## ZnTe, doped with 10^19.5 cm⁻³ Li, grown at 1000 °C with anion share 1
Our DFT code (r²SCAN) results
remark: in holes, at the solubility limit
log10 of the doping limit per cm³: 20.51

## zinc-doped GaSb with a dopant concentration of 10^19.38 cm⁻³, annealed at 400 °C after growth at 400 °C, an anion share of 0.6 and a hydrogen partial pressure of 10^−1 bar
Our DFT code (r²SCAN) results
remark: in holes, at the solubility limit
log10 of the doping limit per cm³: 20.58

## GaAs with dopant densities of 10^15.5 cm⁻³ for Be and 10^18.2 cm⁻³ for N after growth at 600 °C with anion share 0.5
HSE (33% exact exchange) defect and phase energies with PBEsol corrections in mass action results
remark: in holes, at the solubility limit
log10 of the doping limit per cm³: 10.35

## Be-doped (10^18.95 cm⁻³) GaAs alloyed with 50% GaP and grown at 1000 °C with an anion share of 0.45
VASP (PBEsol) results
remark: in holes, at the solubility limit
log10 of the doping limit per cm³: 20.69